HSE06 gives C18H20B2F6MnN12Sb in P-1 a computed minimum vertical gap between the valence and conduction bands of 3.64 eV and a computed E_gap with SO coupling of 3.53 eV. r2SCAN+rVV10 with HSE06 band edges predicts that a sulfur-site vacancy in Cs2Ni3S4 in P63/mmc (site 4e at 0 0 0.15, in the growth that favours it most) has a ΔEf(q = +2) with the Fermi energy at the VBM of 1.36 eV, a ΔEf(q = +1) with the Fermi energy at the VBM of 0.44 eV, a ΔEf(q = 0) with the Fermi energy at the VBM of 1.15 eV and a ΔEf(q = -1) with the Fermi energy at the VBM of 3.13 eV. r2SCAN predicts that YScPt in P-62m has a B0 of 94 GPa. HSE06 gives Li2BaTe2 in I4/mmm a computed bandgap energy of 2.05 eV.